| Formula | Symmetry | System | Method | Volume [Å3/atom] |
|---|---|---|---|---|
| tetragonal Na1 Po1 Rb1 | P4/nmm, No. 129 | - | r²SCAN | 40 |
| tetragonal Pd4 Sb2 Sr1 | P4_2/mnm, No. 136 | - | r²SCAN | 20 |
| triclinic C6H6Al2F2O4 | P-1, No. 2 | - | HSE06+D3 | 11 |
| Sn2Si3C4Ge | R3m | at 6 GPa | r²SCAN+SOC | 14 |
| orthorhombic dibarium ferrite | Imma, No. 74 | - | r²SCAN+U | 15 |
| Y5CoTe4 | I4/m | - | r²SCAN+rVV10 | 28 |
| orthorhombic La3 Ru1 Sn1 | Fmmm, No. 69 | - | PET-OMat-S (machine-learned potential) | 29 |
| rhombohedral Ce1 K4 S8 U3 | R-3m, No. 166 | - | r²SCAN+rVV10 | 27 |